DFT results

Q: What does r2SCAN+rVV10 give for S2Se4Sn2Zr (P-3m1)?
A: The softest optical mode frequency at q = 0 (negative if unstable) is 21.27 1/cm.

Q: What does r2SCAN+rVV10 give for Ba2MgPuS5 (Cmc2_1)?
A: The unsigned on-site spin magnetic moment (Pu, w/ SOC) is 3.80 μB and the spin contribution to the total magnetic moment with SOC is 3.86 μB per formula unit.

Task: estimate the r²SCAN result for AgGa2YZn (I-4m2).
Answer: mean Bader atomic volume of yttrium 16.9 Å^3, mean Bader atomic volume of silver 21.1 Å^3, mean Bader atomic volume of zinc 16.5 Å^3 and mean Bader atomic volume of gallium 19.7 Å^3

Q: What does HSE give for the (001) scheelite-type O4RbRe surface (2 O termination above RbRe, from the bulk band edges)?
A: The conduction band minimum below the vacuum level is 2.9 eV.